Cu3Ti [No. 225] by DFT (LDA) → volume of the conventional unit cell 192.7 Å³, number of atoms in the cell 16